First-principles data

| compound | space group | theory | result |
|---|---|---|---|
| C16H16CuN4O8 | P-1 | r2SCAN+rVV10 | Weiss temperature θW -0.22 K |
| Cs3K(TeO3)2 | No. 164 | r2SCAN+rVV10 | electron effective mass mn* (density of states) 2.5 m₀; effective DOS Nc (T = 300 K) 1e+20 cm⁻³; spacing of the two lowest CBs 0.00 eV; hole effective mass mh* 5.8 m₀; effective hole mass for density of states calculations 14 m₀; Nv at 300 K 1.3e+21 cm⁻³ |
| Y4InN5 | No. 87 | HSE06 | B (HSE06) 172 GPa; shear modulus (HSE06) 113 GPa; Young's modulus calculated with HSE06 277 GPa |
| ramsdellite TiO2 | - | r2SCAN | frequency of the strongest IR mode 183 1/cm; integrated IR intensity (strongest peak) 2238 km/mol; total integrated IR intensity 5742 km/mol; max. polar LO freq. 862 1/cm |